At the DFT (r2SCAN) level, MgSiF6 [R-3] shows a net moment per formula unit of 0.00 μB.
At the DFT (r2SCAN) level, Y2InN [Cmcm] (remark: the magnetic order is undecided) shows a net moment per formula unit of 0.61 μB.
According to DFT (PBEsol), Ta3Co2Mo4 [P-3m1, No. 164] (remark: another spin order may be lower) has a net moment per formula unit of 3.16 μB.
According to optB88-vdW, VPt3 [Pm-3m] has a net moment per formula unit of 1.25 μB.
According to DFT (PBEsol), FeTi2S4 [Fd-3m, No. 227] has a net moment per formula unit of 0.00 μB.
According to DFT (r2SCAN), Sr2LaFeO6 [Fm-3m, No. 225] (remark: not the ground state) has a net moment per formula unit of 3.0 μB.
At the DFT (r2SCAN) level, Eu3GeO [Imma] shows a net moment per formula unit of 21.0 μB.
According to DFT (r2SCAN), NbCoP [Pnma] has a net moment per formula unit of 0.76 μB.
According to DFT (r2SCAN), Li3CuSiS4 [Pnma, No. 62] has a net moment per formula unit of 0.00 μB.
According to BEEF-vdW, FeV2O4 [Fd-3m, No. 227] has a net moment per formula unit of 0.00 μB.
At the r2SCAN+U level, Sr2CoTi2O7 [C2/c] shows a net moment per formula unit of 3.0 μB.
According to r2SCAN+U, Li2ZnTiO4 [Pmn21, No. 31] has a net moment per formula unit of 0.00 μB.
At the r2SCAN+rVV10 level, BeBrCl [Cmmm, No. 65] shows a net moment per formula unit of 0.00 μB.
At the r2SCANh level, CuGaO(PO4) [C2/c, No. 15] shows a net moment per formula unit of 0.00 μB.
According to DFT (r2SCAN), Cd2GeO4 [Pna21] has a net moment per formula unit of 0.00 μB.
According to DFT (r2SCAN), α-TiAu has a net moment per formula unit of 0.00 μB.